Calculations on cubic CaO$_{12}$Tl$_{4}$U$_{3}$ [Im$\bar{3}$m, no. 229] with r2SCAN meta-GGA yield a volume of the conventional unit cell (40 atoms) of 651.6 Å³.
Calculations on hexagonal Ba$_{2}$CoPtSb$_{2}$ [P$\bar{6}$m2, no. 187] with r2SCAN meta-GGA (remark: doubtful) yield a conventional cell volume (Z = 1) of 179.7 Å³ and a volume per atom of 29.96 Å³.
With PBE+U, we obtain for hexagonal Cr$_{2}$InMn$_{3}$O$_{9}$ [P6$_{3}$cm, no. 185] a unit cell volume (30 atoms) of 338.4 Å³.
Calculations on orthorhombic Al$_{5}$Ir$_{6}$Si [Cmmm, no. 65] with r2SCAN meta-GGA yield a unit cell volume (24 atoms) of 321.0 Å³.
Calculations on tetragonal Al$_{2}$CoNi$_{5}$ [I4/mmm, no. 139] with DFT (PBEsol) yield a volume of the unit cell of 174.7 Å³ and a number of formula units Z of 2.
With HSE06 hybrid DFT, we obtain for triclinic tetrasodium silicate [P$\bar{1}$, no. 2] a unit-cell volume of 229.7 Å³, a number of atoms in the cell of 18 and a volume per atom of 12.76 Å³.
With r2SCAN+U, we obtain for monoclinic Br$_{5}$CeCsLi [C2/c, no. 15] a volume of the unit cell (32 atoms) of 1274 Å³.
With DFT (PBEsol), we obtain for monoclinic Ag$_{3}$C$_{6}$K$_{2}$Rb [C2/m, no. 12] a unit cell volume of 579.2 Å³, a number of formula units Z of 2 and a volume per atom of 24.13 Å³.